Tl3Pb2BiSe6 (C2/m, #12) / r2SCAN+rVV10 / unit-cell volume (24 atoms) 679.7 Å³
SbNO (Cc, #9) / HSE06 / cell volume V 249.7 Å³ / number of formula units Z 4
Mo2S3Se (Pmn21, #31) / PET-MAD-S 1.6+D3(BJ) (machine-learned potential) / unit cell volume 222.0 Å³ / number of formula units Z 2
ZrIrZnIn (F-43m, #216) / r²SCAN / conventional cell volume (Z = 4) 277.4 Å³
silicon diselenide (SiSe2) (P21/c, #14) / r2SCAN+D4 / unit cell volume (12 atoms) 323.0 Å³
wurtz-stannite MnCu2SiS4 / r²SCAN / unit cell volume 294.3 Å³ / number of formula units Z 2 / volume per atom 18.39 Å³
HfZr2O6 (C2) / PET-OMAD-S (machine-learned potential) / unit-cell volume (Z = 2) 444.7 Å³
La2Y2Sc2O9 (P3m1, #156) / PBE / unit cell volume (Z = 1) 208.4 Å³
WSeTe (Pm, #6) / optB88-vdW / conventional cell volume 296.0 Å³ / number of formula units Z 4
Cs2PoI6 (Fm-3m, #225) / r2SCAN+rVV10 / unit cell volume 1637 Å³ / number of atoms in the cell 36
rhombohedral bismuth(III) selenide (R-3m, #166) / PBE+D3 / volume of the unit cell (hexagonal axes, Z = 3) 434.1 Å³
La2PdIrO6 (P21/c, #14) / r²SCAN / cell volume V (Z = 2) 261.0 Å³
SrLaAg2Ga2 (P-3m1, #164) / r2SCAN+SOC / unit cell volume 150.6 Å³ / number of atoms in the cell 6 / volume per atom 25.11 Å³
CuFeP (P-62m, #189) / PBE / volume of the conventional unit cell 107.9 Å³ / number of formula units Z 3
In4PAs3 (Pmm2) / r²SCAN / volume of the conventional unit cell (8 atoms) 222.1 Å³
CdMg2ZnTe4 (Cm) / MACE-MPA-0 (machine-learned potential) / unit cell volume 544.5 Å³ / number of formula units Z 2
K3Ta2AsSe11 (Cc, #9) / HSE06+D3 / unit cell volume (Z = 4) 1760 Å³
HfZr3Ti2S4Se8 (P1, #1) / rVV10 / volume of the conventional unit cell 431.4 Å³ / number of atoms in the cell 18
MgGa2Se2Te2 (C2) / r²SCAN / conventional cell volume (Z = 2) 407.6 Å³ / volume per atom 29.11 Å³
ScInCdAl (Pmmm, #47) / TM / volume of the unit cell 79.22 Å³ / number of formula units Z 1
Ga2Al2BSb5 (R3m, #160) / PBEsol / cell volume (hexagonal axes) 802.4 Å³ / number of atoms in the cell 30 / volume per atom 26.75 Å³
Cu7In (Fm-3m, #225) / HSE06 / unit cell volume (32 atoms) 423.3 Å³ / volume per atom 13.23 Å³
Cs2NaTaTe4 (Fddd, #70) / r2SCAN+rVV10 / cell volume 2789 Å³ / number of atoms in the cell 64 / volume per atom 43.58 Å³
Ru2BeSi (Fm-3m, #225) / r²SCAN / conventional cell volume 184.0 Å³ / number of atoms in the cell 16 / volume per atom 11.50 Å³